Compound & Space group & Case & Method & Remark & net spin magnetic moment per cell [μ_B] & max. atomic spin moment m$_s$ [μ_B] \\
\hline
AgNCO & P2$_1$/m & substitutional bromine on the carbon site, 1 in 8 & LDA & - & 1 & 0.344 \\
tetragonal WO3 & P4/ncc & Pt substituting for W, 1 in 8 & r2SCAN & - & 2 & 0.759 \\
GdInO3 & P63cm & Hf substituting for Gd (site 2 of 2), 1 in 6 & DD-r²SCANH & doubtful & 35 & 6.803 \\
Ca$_2$VO$_3$ & C2/m & neutral vacancy on the oxygen sublattice (next to 3 Ca and 3 V), 48-atom cell & PBEsol & - & 0.000 & 2.063 \\
Te4O9 & R-3 & Pd substituting for Te (6-fold site), 1 in 8 & SOGGA11 & doubtful: the moment doesn't fit the electron count, so bands are partly filled on this k-mesh & 0.530 & 0.087 \\
calcium molybdate & C2/m & substitutional lutetium on the calcium site (site 1 of 2), 1 in 4 & BLYP+U & - & 1 & 0.636 \\
zinc telluride & F-43m & substitutional niobium on the zinc site, 1 in 16 & M05-2X & - & 3 & 2.073 \\
Ga2SeS & R-3m & neutral Ga-on-S antisite, 32-atom cell & r²SCAN+D3(BJ) & doubtful: the moment doesn't fit the electron count, so bands are partly filled on this k-mesh & 0.778 & 0.144 \\
Al7P6As & R3m & neutral Al vacancy (site 2 of 7), 56-atom cell & r²SCAN+rVV10 & doubtful: the moment doesn't fit the electron count, so bands are partly filled on this k-mesh & 1.444 & 0.237 \\
KNaMg$_2$Bi$_2$ & P4mm & neutral magnesium-on-sodium antisite, 24-atom cell & TPSS & doubtful & 0.119 & 0.012 \\
Ga8Te3Se4S & P1 & Bi substituting for Se (site 3 of 4), 1 in 8 & r²SCAN+D3(BJ) & doubtful: the moment doesn't fit the electron count, so bands are partly filled on this k-mesh & 0.534 & 0.132 \\
aluminum vanadate & F-43m & substitutional titanium on the vanadium site, 25% Ti & LDA & doubtful & 0.000 & 0.000 \\
benitoite-type BaSi$_4$O$_9$ & - & substitutional antimony on the silicon site (6-fold site), 1 in 8 & WC & - & 0.998 & 0.294 \\
high-pressure uranium trioxide & - & substitutional tantalum on the uranium site, 1 in 8 & PBEsol+U & - & 1 & 0.538 \\
ZnAl$_2$GeN$_4$ & I-42m & substitutional silver on the zinc site, 1 in 5 & r²SCAN+D3(BJ) & - & 1 & 0.240 \\
La2MoO5 & I4/m & Fe substituting for Mo, 1 in 4 & vdW-DF-cx & - & 2 & 1.174 \\